Computed values

- orthorhombic CaO5Sn2 (Cmcm, orthorhombic): DFT-r2SCAN cell volume V 456.1 Å³, number of atoms in the cell 32
- orthorhombic CGe2Si (Pmm2, orthorhombic): DFT-PBE cell volume 65.35 Å³, number of formula units Z 1
- cubic Kr (Im-3m, cubic): rVV10 cell volume (2 atoms) 85.50 Å³
- ZrTiCo2As2 (P-4m2): BLYP conventional cell volume (6 atoms) 98.52 Å³
- cubic BiO3Ru (Pm-3m, cubic): DFT-r2SCAN conventional cell volume 61.55 Å³, number of atoms in the cell 5
- tetragonal AlSc2Si2 (P4/mbm, tetragonal): DFT-r2SCAN unit cell volume (10 atoms) 173.7 Å³, volume per atom 17.37 Å³
- monoclinic C3Ca2CdN6 (C2/m, monoclinic): rev-vdW-DF2 unit cell volume 341.4 Å³, number of formula units Z 2
- ScAgSSe (R3m): SevenNet-l3i5 (machine-learned potential) unit cell volume (hexagonal axes, Z = 3) 274.2 Å³